Simulation summary

Q: What does r²SCAN+rVV10 give for C8H15N3O3S (space group P-1, no. 2)?
A: The electrons per atom (filled shells, C 2p) is 2.9, the band centre from the valence band top (filled shells, C 2p) is -4.98 eV, the electrons per atom (filled shells, H 1s) is 0.7, the band centre from the valence band top (filled shells, H 1s) is -5.51 eV, the electrons per atom (filled shells, O 2p) is 4.5 and the band centre from the valence band top (filled shells, O 2p) is -3.70 eV.

Q: What does r2SCAN give for BaSr2PtO6 (space group P21/c)?
A: The quadrupole coupling size (Sr) is 44.3 MHz and the highest NQR line (Sr) is 6.76 MHz.

Task: estimate the PBEsol+DMFT at 600 K with a fixed double counting result for Ti4ZnN2 (space group Cmcm, no. 63).
Answer: magnetic ions' share of the states at the poorer edge of the gap by DMFT, taken as 0 if there is no gap or a wide band sets it 0.00 %

Q: What does r²SCAN+rVV10 shifted to the HSE06 gap give for RbTaS3 (space group P2_1/m, no. 11)?
A: The refractive index at long wavelengths is 2.47, the electronic permittivity is 6.11, the refractive index at 589 nm is 2.79, the birefringence at long wavelengths is 0.514, the birefringence at 589 nm is 0.898 and the onset of direct absorption at 1 per μm is 1.65 eV.